| Formula | Symmetry | Case | Method | Remark | Result |
|---|---|---|---|---|---|
| ScAg2Sn | Pmmn | - | r²SCAN | - | N(EF) 0.39 per eV per atom |
| CaYTi2O6 | Pc | - | r2SCAN+U | - | NN Ti–O separation 1.94 Å; NN Y–O separation 2.25 Å; NN Ca–O separation 2.30 Å |
| CrZrTaO6 | P4_2nm | at 300 K | r2SCAN+U | - | size of cubic forces relative to harmonic forces in per cent for classical thermal motion 14; percent of heat-carrying phonon scattering due to four-phonon processes 7; 100 × κC/(κP + κC) 5 |
| AuAgPd2In | R3m | - | PBEsol | - | cell volume per atom 16.8 Å^3/atom |
| CaFeSn2O6 | P4_2/nmc | - | r2SCAN+U | - | elastic modulus c11 319 GPa; elastic modulus c12 120 GPa; elastic modulus c13 118 GPa; elastic modulus c33 307 GPa; elastic modulus c44 84.6 GPa; elastic modulus c66 85.4 GPa |
| Ca2Mg3H10 | C2/m | - | r²SCAN | - | density of states effective mass for electrons 0.97 m_e; conduction band effective density of states Nc at 300 K 2.4e+19 cm^-3; gap to the next-higher conduction band 0.53 eV; mh* 1.0 m_e; valence-band density-of-states effective mass 1.7 m_e; VB effective density of states at 300 K 5.4e+19 cm^-3 |
| CaH2P2O7 | C2/c | nitrogen replacing oxygen, site 4e at 0 0.53 0.25 | r2SCAN with HSE06 band edges | - | photoluminescence linewidth at 300 K for recombination of a conduction-band electron with the defect in charge state 0 1.03 eV |
| NaCa2Br5 | Cmcm | - | r2SCAN+rVV10 | - | mh* (∥ c) 0.48 m_e; effective mass of holes in the b direction 21 m_e; effective mass of holes in the a direction 27 m_e |
| zinc-blende AlAs | - | oxygen replacing arsenic next to oxygen replacing arsenic | r²SCAN | the host may rearrange around O_As–O_As(-2) | binding energy Eb for (O_{As}–O_{As})′′ formed from O_{As}′ + O_{As}′ (energy released on pairing) 0.46 eV |
| Cu2GaAlS4 | I-4 | - | AFQMC on cohesion (against r2SCAN) | - | cohesive energy correction ΔE_coh from AFQMC 0.04 eV per atom |
| MgSb4Se7 | C2/m | - | r2SCAN+SOC | The undoped crystal's own electrons and holes change the coefficient by 10 μV/K or more up to 10¹⁸ per cm³ at 600 K and up to 10¹⁹ at 900 K, and the second set's often at heavier doping and lower temperature too. Those values, of which some even have their sign reversed, hang on the gap, and on giving electrons and holes the same relaxation time. r2SCAN usually makes a gap too narrow. HSE06 gives these bands a gap of 0.57 eV | S_undoped(300 K) with DOS scattering -623 uV/K; S_undoped(600 K) with DOS scattering -346 uV/K; S_undoped(900 K) with DOS scattering -230 uV/K |
| In4SnC2S | P-6m2 | - | LDA | doubtful: it includes the strain energy of another functional's geometry | formation energy per atom 0.50 eV per atom |
| Fr2BiCu3F11 | Cm | - | r2SCAN+U | - | computed minimum vertical gap between the valence and conduction bands 2.69 eV |
| La6Ge3S14 | P3 | electron carriers | HSE06+SOC | - | thermoelectric power at 900 K and a carrier density of 1e+18 cm⁻³ -642 uV/K; thermoelectric power at 900 K and a carrier density of 1e+19 cm⁻³ -444 uV/K; thermoelectric power at 900 K and a carrier density of 1e+20 cm⁻³ -248 uV/K; thermoelectric power at 900 K and a carrier density of 1e+21 cm⁻³ -80 uV/K |
| ZrO2 | P2_1/c | titanium diffusing interstitially, monoclinic, +4 charge state | r²SCAN | - | [1 0 1] migration barrier 2.18 eV; activation barrier for 3D migration (upper bound) 2.44 eV |
| In0.125Al0.875As0.9375Sb0.0625/In0.6875Al0.3125As0.125P0.875 on GaAs(001) | - | - | HSE06+SOC | - | conduction band step from In0.125Al0.875As0.9375Sb0.0625 to In0.6875Al0.3125As0.125P0.875 0.070 eV; valence band step from In0.6875Al0.3125As0.125P0.875 to In0.125Al0.875As0.9375Sb0.0625 0.192 eV; computed band gap of In0.125Al0.875As0.9375Sb0.0625 1.703 eV; computed band gap of In0.6875Al0.3125As0.125P0.875 1.965 eV |
| MgScAlO4 | R3m | - | r2SCAN+rVV10 | - | shear modulus μ 81 GPa; E 211 GPa |
| ScNbCo2Bi2 | Pmn2_1 | p-type conduction | HSE06+SOC | - | thermoelectric power at 900 K and a carrier density of 1e+18 cm⁻³ 452 uV/K; thermoelectric power at 900 K and a carrier density of 1e+19 cm⁻³ 480 uV/K; thermoelectric power at 900 K and a carrier density of 1e+20 cm⁻³ 292 uV/K; thermoelectric power at 900 K and a carrier density of 1e+21 cm⁻³ 137 uV/K |
| HfTe | R-3m | - | r2SCAN+rVV10 | - | compression modulus 39 GPa |
| NiRhTe | F-43m | - | r²SCAN | without LO-TO splitting | highest optical phonon frequency at Γ 223 1/cm |
| CaPr3Te4 | Pm-3m | - | r2SCAN+rVV10 | - | formation energy per atom -1.74 eV per atom |
| Ca2Au3InAl4 | P-4m2 | - | r²SCAN | - | reflection dip wavelength λ_dip 400 nm; reflectivity at the bottom of the spectral dip 47 % |
| (10-1)-oriented Ti5TaC6 surface | C2/m | - | r²SCAN | - | E_surf 1.72 J/m² |
| LuAu3Al7 | R-3c | - | r²SCAN | - | computed bandgap energy 0.00 eV |
| Na3CuBr4 | I-42m | - | r2SCAN+rVV10 | - | formation energy per atom -1.31 eV per atom |
| Ca6PN2 | C2/m | - | r²SCAN | - | compression modulus 47 GPa |
| C6H8N2O2 | P2_1/c | - | HSE06+D3 | - | computed bandgap energy 3.26 eV |
| ScPdGa | P-6m2 | - | LDA | - | formation energy per atom -0.87 eV per atom |
| Rb2KWF6 | Fm-3m | - | r2SCAN+U | - | E_hull 10 meV per atom; calculated density 4.48 g/cm³ |
| PbRuF6 | P-1 | - | r²SCAN | - | VB effective density of states at 300 K 1.5e+20 cm^-3; energy separation to the next valence band of the same spin 2.72 eV; E_VBM − E_VBM(opposite spin) 0.65 eV |
| MgSn2O5 | Cmcm | at 600 K | r²SCAN | - | phonon frequency at which cumulative κ_lat reaches 50% of the total 60 1/cm; phonon frequency at which cumulative κ_lat reaches 90% of the total 217 1/cm |
| Pd3Cu12Au | P4/mmm | - | r²SCAN | - | density of states at the Fermi energy including spin-orbit interaction 0.33 per eV per atom |